Computed values

r²SCAN+U+rVV10 gives HgMnCl6 (R-3m) a conventional cell volume (hexagonal axes, Z = 3) of 843.1 Å³ and a volume per atom of 35.13 Å³. HSE06 predicts that SrCaLi2Sn2 (P-3m1) has a conventional cell volume of 162.8 Å³, a number of formula units Z of 1 and a volume per atom of 27.13 Å³. PET-MAD-S 1.6 (machine-learned potential) predicts that PbSnO3 (Amm2) has a conventional cell volume (Z = 2) of 138.5 Å³. r²SCAN+D3(BJ) predicts that Hf2TiTe6 (P-3m1) has a conventional cell volume (9 atoms) of 265.1 Å³ and a volume per atom of 29.45 Å³. LDA predicts that Ti2ZrS3Se3 (P3m1) has a conventional cell volume of 177.3 Å³, a number of atoms in the cell of 9 and a volume per atom of 19.70 Å³. r2SCAN predicts that NdCrB4 (Pbam) has a conventional cell volume (Z = 4) of 253.0 Å³. RPBE predicts that SnSi3 (Imm2) has a conventional cell volume of 391.4 Å³ and a number of formula units Z of 4. MACE-MPA-0 (machine-learned potential) predicts that LaYO3 (P3m1) has a conventional cell volume (5 atoms) of 76.42 Å³. MACE-MPA-0 (machine-learned potential) predicts that ordered Hf0.5Zr0.5O2 (P21) has a conventional cell volume of 138.5 Å³, a number of atoms in the cell of 12 and a volume per atom of 11.55 Å³. HSE06 predicts that CsCl-type RuZr has a conventional cell volume (2 atoms) of 34.29 Å³. EAM (force field) gives CoCu3 (P4/mmm) a conventional cell volume of 46.65 Å³, a number of atoms in the cell of 4 and a volume per atom of 11.66 Å³. PET-OMat-S (machine-learned potential) predicts that TaNbC2 (R-3m) has a conventional cell volume (hexagonal axes) of 271.9 Å³ and a number of atoms in the cell of 24. PBEsol predicts that VNb2TaO8 (Pm) has a conventional cell volume of 135.6 Å³, a number of atoms in the cell of 12 and a volume per atom of 11.30 Å³. PET-OMAD-S (machine-learned potential) gives In3PAs2 (P3m1) a conventional cell volume (Z = 1) of 163.6 Å³ and a volume per atom of 27.27 Å³. r2SCAN gives L10 TaIr a conventional cell volume (Z = 1) of 31.81 Å³ and a volume per atom of 15.91 Å³. r²SCAN+rVV10 gives C15 LuRh2 (Fd-3m) a conventional cell volume (Z = 8) of 403.0 Å³. r²SCAN+U predicts that Mg14MnFeO16 (Pmmm) has a conventional cell volume of 304.0 Å³ and a number of formula units Z of 1. r²SCANh gives Ca2ZrO4 (P4122) a conventional cell volume of 414.1 Å³ and a number of formula units Z of 4. SevenNet-l3i5 (machine-learned potential) predicts that PdCo2 (P63/mmc) has a conventional cell volume (Z = 2) of 78.30 Å³. PBEsol gives Mg2InN (P63/mmc) a conventional cell volume of 134.9 Å³, a number of formula units Z of 2 and a volume per atom of 16.86 Å³. PBE predicts that In2GaAl3N6 (Cm) has a conventional cell volume (24 atoms) of 299.3 Å³. PET-OMat-S (machine-learned potential) predicts that TiFeSi2 (Fm-3m) has a conventional cell volume of 205.5 Å³, a number of formula units Z of 4 and a volume per atom of 12.85 Å³. r2SCAN predicts that Sr3O2(SO4) (P21/m) has a conventional cell volume of 1223 Å³ and a number of formula units Z of 8. HSE06+D3 predicts that InBr2 (Pnna) has a conventional cell volume (Z = 8) of 853.9 Å³ and a volume per atom of 35.58 Å³. PBEsol gives AgGeF6 (P-1) a conventional cell volume (8 atoms) of 106.4 Å³. PBEsol gives Pb2SeTe (R-3m) a conventional cell volume (hexagonal axes) of 369.9 Å³, a number of formula units Z of 3 and a volume per atom of 30.82 Å³. PBEsol gives SnSi5 (Cmc21) a conventional cell volume of 565.6 Å³, a number of atoms in the cell of 24 and a volume per atom of 23.56 Å³. r2SCAN gives AgZnGaTe3 (C2221) a conventional cell volume of 718.8 Å³ and a number of atoms in the cell of 24. MACE-MPA-0 (machine-learned potential) gives Ti6CoS2 (P-62m) a conventional cell volume (9 atoms) of 129.2 Å³. rVV10 gives Fe2Sb3 (R-3c) (remark: doubtful) a conventional cell volume (hexagonal axes) of 607.2 Å³ and a number of atoms in the cell of 30. r²SCAN+D3(BJ) gives Mg2SiO4 (P-3m1) a conventional cell volume (14 atoms) of 143.2 Å³. PBEsol predicts that La2PtGeO6 (R-3) has a conventional cell volume (hexagonal axes, 30 atoms) of 377.3 Å³.